* LiEu2IrO6 (P21/c): DFT (r2SCAN) imaginary part of the dielectric constant due to interband transitions at 1 eV 6.3, imaginary part of the dielectric constant due to interband transitions at 1.25 eV 4.3, imaginary part of the dielectric constant due to interband transitions at 2 eV 1.8
* amorphous As0.33Se0.67: r2SCAN with HSE06's shift (remark: a learned potential made the glass; this method failed a lab check: Tauc gap, between like materials) calculated E_Tauc 1.628 eV
* Mg3Pd2Au (P4/mmm): DFT (r2SCAN) N_4d(EF) of Pd in states/(eV·Pd atom) 0.19, N_5d(EF) of Au in states/(eV·Au atom) 0.052
* half-Heusler HfPtGe (F-43m): DFT-PBEsol lowest optical phonon frequency at Γ (imaginary shown as negative) 172.7 cm⁻¹
* KAgNpS3 (Cmcm): r2SCAN and HSE06 ion-clamped dielectric constant 5.41, phonon contribution to the static permittivity 6.56, refractive index (RI) 2.33, Δn 0.542, normal-incidence reflectivity from ε∞ 0.159, optical polarizability 21.5 Å³ per formula unit
* In0.1875Ga0.8125As0.6875Sb0.3125/Al0.5Ga0.5As0.375Sb0.625 on InP(001): HSE06 + SOC band offset CBM(Al0.5Ga0.5As0.375Sb0.625) − CBM(In0.1875Ga0.8125As0.6875Sb0.3125) 0.785 eV, band offset VBM(In0.1875Ga0.8125As0.6875Sb0.3125) − VBM(Al0.5Ga0.5As0.375Sb0.625) -0.0116 eV, calculated band gap Eg of In0.1875Ga0.8125As0.6875Sb0.3125 0.569 eV, calculated band gap Eg of Al0.5Ga0.5As0.375Sb0.625 1.34 eV
* RbReO4 (I41/a): r2SCAN+rVV10 formation energy per atom -2.06 eV/atom; vs observed: formation enthalpy -1.9051 eV/atom (298 K)
* La2Pt3 (Fdd2): DFT (r2SCAN) N(EF) including spin-orbit coupling 0.40 per eV per atom, spin-orbit-corrected cohesive energy E_coh 5.76 eV/atom
* KPbTbCl6 (P-31c): r2SCAN+rVV10 mean atomic volume 31.8 Å³ per atom
* Ga4S(1 0 0) slab (I4/m): r2SCAN+rVV10 (remark: perhaps lowered by a distortion) surface energy σ 0.09 J/m^2
* Am2O2I (C2/m): DFT (r2SCAN) N_6d(EF) of Am in states/(eV·Am atom) 0.048, N_5f(EF) of Am in states/(eV·Am atom) 0.88, N_2p(EF) of O in states/(eV·O atom) 0.066, N_5p(EF) of I in states/(eV·I atom) 0.024
* In4AsSe (P-3m1): DFT (r2SCAN) magnetization M 0.00 Bohr magnetons per atom
* WPt9Ga2 (P4/mmm): DFT (r2SCAN) calculated energy band gap 0.00 eV
* Co3Ni (R-3m): DFT (r2SCAN) average Co Bader charge 0.03 e, average Ni Bader charge -0.09 e
* Ca2PdAu3Ga4 (P-4m2): DFT (r2SCAN) magnitude of the Pd quadrupole coupling constant 59.2 MHz, highest ν_NQR(Pd) 17.8 MHz
* Ti3C2N(1 1 4) slab (Immm): RPA, on RPBE's structures ΔE_ads of CO at the RPA level -1.65 eV